1. Fe₃Ni₃B₂ (P2₁): r2SCAN volume of the unit cell 153.9 Å³, number of formula units Z 2
2. MoNbN2 (P-6m2): PBE unit cell volume 41.50 Å³, number of atoms in the cell 4
3. CaCd₂As₂ (P-3m1): PET-MAD-S 1.6 (machine-learned potential) unit cell volume 121.1 Å³, number of formula units Z 1
4. NbVMo₄ (P4/mmm): r2SCAN cell volume 93.42 Å³, number of formula units Z 1